Calculated properties

Crystal & Symmetry & System & Theory & Remark & Result \\
\hline
Hf₃SnSe₃Te₅ & P3m1, trigonal & at a pressure of 3 GPa & LDA & - & density of states within about 0.4 eV of the Fermi level 0.267 states/eV per atom \\
Cu₂AlSe₃ & Cc, monoclinic & - & r2SCAN & - & volume 21.2 Å³/atom \\
BaAlSiN3 & P21 & - & r2SCAN & - & hole mass (harmonic mean over directions) 0.963 m_e \\
kesterite Ag₂ZnSiSe₄ & - & point defect Vac_Si, under the most favorable growth conditions for the defect & r2SCAN with HSE06 band edges & further charges may be stable & formation energy with Fermi level in mid gap 2.18 eV \\
CdMoF₆ & R3̄, rhombohedral & (0001) biaxial strain, ε = -0.8% & r2SCAN & - & net magnetic moment 0.25 μB/atom \\
SrSnO₃ (strontium stannate) & R3̄, rhombohedral & point defect Vac_Sn× & r2SCAN & - & change of the net moment by a vacancy 2 μB \\
BiAlO3 & Pcca & - & r2SCAN & - & strongest infrared line 699 cm-1; strongest infrared line's intensity 767 km/mol; total infrared intensity 4535 km/mol; highest polar longitudinal frequency 842 cm-1 \\
Pt₅Ag & Cmmm, orthorhombic & at the lattice parameters of Pt₅Cu & r2SCAN & - & computed band gap 0.00 eV \\